First-principles data

Formula & Space group & Method & Remark & Result \\
\hline
tetragonal barium trisulfide & P4̄2₁m, no. 113 & r²SCAN+rVV10 and r²SCAN & signs depend on the cell's orientation & piezoelectric charge coefficient d14 -8.3 pC/N; piezoelectric charge coefficient d36 -9.1 pC/N \\
triclinic Ba₄Ti₁₁O₂₆ (barium titanium oxide) & P1, no. 1 & r²SCAN & signs depend on the cell's orientation & piezoelectric charge coefficient d31 2.1 pC/N; piezoelectric charge coefficient d32 -3.9 pC/N; piezoelectric charge coefficient d33 -3.4 pC/N; piezoelectric charge coefficient d34 -6.3 pC/N; piezoelectric charge coefficient d35 0.2 pC/N; piezoelectric charge coefficient d36 0.9 pC/N \\
tetragonal Cu₂GaAlTe₄ (copper gallium aluminum telluride) & I4̄2m, no. 121 & r²SCAN+rVV10 and r²SCAN & signs depend on the cell's orientation & piezoelectric charge coefficient d14 1.9 pC/N; piezoelectric charge coefficient d36 2.1 pC/N \\
rhombohedral Cd₂TeS & R3m, no. 160 & r²SCAN+rVV10 and r²SCAN & signs depend on the cell's orientation & piezoelectric charge coefficient d15 -4.7 pC/N; piezoelectric charge coefficient d22 -2.7 pC/N; piezoelectric charge coefficient d31 -1.9 pC/N; piezoelectric charge coefficient d33 5.3 pC/N \\
hexagonal Ga₅O₇(OH) & P6₃mc, no. 186 & r²SCAN & signs depend on the cell's orientation & piezoelectric charge coefficient d15 7.2 pC/N; piezoelectric charge coefficient d31 0.5 pC/N; piezoelectric charge coefficient d33 -0.2 pC/N \\
rhombohedral bismuth scandium oxide & R3c, no. 161 & r²SCAN & signs depend on the cell's orientation & piezoelectric charge coefficient d15 114 pC/N; piezoelectric charge coefficient d22 40.2 pC/N; piezoelectric charge coefficient d31 9.9 pC/N; piezoelectric charge coefficient d33 18.9 pC/N \\
stillwellite (CeSiBO₅) & P3₁, no. 144 & r²SCAN+U and HSE06 & signs depend on the cell's orientation & piezoelectric charge coefficient d11 1.5 pC/N; piezoelectric charge coefficient d14 0.9 pC/N; piezoelectric charge coefficient d15 -0.7 pC/N; piezoelectric charge coefficient d22 -0.2 pC/N; piezoelectric charge coefficient d31 -1.3 pC/N; piezoelectric charge coefficient d33 1.6 pC/N \\
4H-aluminium nitride & - & r²SCAN & signs depend on the cell's orientation & piezoelectric charge coefficient d15 2.5 pC/N; piezoelectric charge coefficient d31 1.2 pC/N; piezoelectric charge coefficient d33 -2.8 pC/N \\
Ge3Te2Se & P3m1 & r²SCAN+rVV10 and r²SCAN & signs depend on the cell's orientation & piezoelectric charge coefficient d15 156 pC/N; piezoelectric charge coefficient d22 56.0 pC/N; piezoelectric charge coefficient d31 -12.7 pC/N; piezoelectric charge coefficient d33 65.6 pC/N \\
tetragonal ScIn(PO₄)₂ & I4̄m2, no. 119 & r²SCAN & signs depend on the cell's orientation & piezoelectric charge coefficient d15 -3.0 pC/N; piezoelectric charge coefficient d31 -0.1 pC/N \\
monoclinic Y₂Ag₂Te₃Se & Cm, no. 8 & r²SCAN+rVV10 and r²SCAN & signs depend on the cell's orientation & piezoelectric charge coefficient d11 2.5 pC/N; piezoelectric charge coefficient d12 -0.6 pC/N; piezoelectric charge coefficient d13 -1.6 pC/N; piezoelectric charge coefficient d15 -0.8 pC/N; piezoelectric charge coefficient d24 -3.7 pC/N; piezoelectric charge coefficient d26 -4.1 pC/N \\
monoclinic Li₂SnSe₃ (lithium tin selenide) & Cc, no. 9 & r²SCAN+rVV10 and r²SCAN & signs depend on the cell's orientation & piezoelectric charge coefficient d31 -3.9 pC/N; piezoelectric charge coefficient d32 -2.8 pC/N; piezoelectric charge coefficient d33 6.0 pC/N; piezoelectric charge coefficient d35 0.7 pC/N \\
In2Se2S & I41md & r²SCAN+rVV10 and r²SCAN & signs depend on the cell's orientation & piezoelectric charge coefficient d15 -12.2 pC/N; piezoelectric charge coefficient d31 -3.3 pC/N; piezoelectric charge coefficient d33 4.3 pC/N \\
triclinic BGGSe & P1, no. 1 & r²SCAN+rVV10 and r²SCAN & signs depend on the cell's orientation & piezoelectric charge coefficient d31 2.2 pC/N; piezoelectric charge coefficient d32 1.2 pC/N; piezoelectric charge coefficient d33 -8.4 pC/N; piezoelectric charge coefficient d34 -16.1 pC/N; piezoelectric charge coefficient d35 7.3 pC/N; piezoelectric charge coefficient d36 -7.5 pC/N \\
orthorhombic TiGeSe₄ & Cmc2₁, no. 36 & r²SCAN+rVV10 and r²SCAN & signs depend on the cell's orientation & piezoelectric charge coefficient d15 4.0 pC/N; piezoelectric charge coefficient d24 7.9 pC/N; piezoelectric charge coefficient d31 -0.4 pC/N; piezoelectric charge coefficient d32 2.7 pC/N; piezoelectric charge coefficient d33 0.5 pC/N \\